DFT results

When Ti5ZnB3N2 [Cmcm] is calculated with PBEsol, the magnetic moment is 0.00 μB per formula unit.
We ran r2SCAN on IrCs<sub>2</sub>Te<sub>3</sub>O<sub>12</sub> [#12] and found that its magnetic moment is 1.00 μB per formula unit.
We ran r2SCAN on the aluminum hafnium nitride AlHf<sub>3</sub>N<sub>5</sub> [#62] and found that its magnetic moment is 0.00 μB per formula unit.
When the calcium copper chloride Ca<sub>2</sub>CuCl<sub>5</sub> [#12] is calculated with r²SCAN+rVV10, the magnetic moment is 0.00 μB per formula unit.
When the potassium niobium oxide KNbO<sub>2</sub> [#194] is calculated with PBE, the magnetic moment is 0.00 μB per formula unit.
When Ca2Fe7O11 [C2/m] is calculated with r²SCAN+U, the magnetic moment is 0.00 μB per formula unit.
When the silver vanadium oxide Ag<sub>3</sub>VO<sub>4</sub> [#198] is calculated with r2SCAN, the magnetic moment is 0.00 μB per formula unit.
We ran r2SCAN on Zr2TiN4 [P2/m] and found that its magnetic moment is 0.00 μB per formula unit.
When the sodium nickel fluoride Na<sub>3</sub>NiF<sub>6</sub> [#2] is calculated with r²SCAN+U, the magnetic moment is 1.0 μB per formula unit.
We ran r2SCAN on Cr<sub>5</sub>MnRh<sub>6</sub> intermetallic [#65] and found that its magnetic moment is 0.00 μB per formula unit.
When Mg3TiIn8Sn4As16 [I-4m2] is calculated with r²SCAN+rVV10, the magnetic moment is 0.00 μB per formula unit.
We ran r²SCAN+rVV10 on the rubidium lithium iodide Rb<sub>2</sub>Li<sub>3</sub>I<sub>5</sub> [#12] and found that its magnetic moment is 0.00 μB per formula unit.
When IrSCl [#11] is calculated with r²SCAN+rVV10, the magnetic moment is 0.00 μB per formula unit.
We ran HSE06 on Pu2O3 [P-3m1] (remark: other calculations of this phase find no net moment) and found that its magnetic moment is 10.0 μB per formula unit.
We ran LDA on Ni<sub>4</sub>Pt<sub>2</sub>CoMnMo<sub>8</sub> [#139] (remark: another spin order may be lower) and found that its magnetic moment is 0.85 μB per formula unit.
We ran r²SCAN+rVV10 on the lanthanum aluminum oxide La<sub>3</sub>AlO [#221] and found that its magnetic moment is 0.00 μB per formula unit.
We ran vdW-DF on Mn2Pd2Ni3 [C2/m] (remark: another spin order may be lower) and found that its magnetic moment is 9.69 μB per formula unit.
We ran r²SCAN+U+rVV10 on the aluminum molybdenum oxide AlMoO<sub>3</sub> [#11] and found that its magnetic moment is 0.00 μB per formula unit.
We ran r2SCAN on Cs2RbK(O2)2 [P-6m2] and found that its magnetic moment is 0.00 μB per formula unit.
We ran r2SCAN on α-WB [#141] and found that its magnetic moment is 0.00 μB per formula unit.
We ran AM05 on Ni<sub>5</sub>Pb intermetallic [#155] (remark: another spin order may be lower) and found that its magnetic moment is 0.55 μB per formula unit.
We ran r2SCAN on MgIr2O4 [Fd-3m] and found that its magnetic moment is 0.00 μB per formula unit.
We ran r2SCAN on the lithium bromide LiBr [#194] and found that its magnetic moment is 0.00 μB per formula unit.
When Sc2Pt3Si2 [Pbam] is calculated with PBEsol, the magnetic moment is 0.00 μB per formula unit.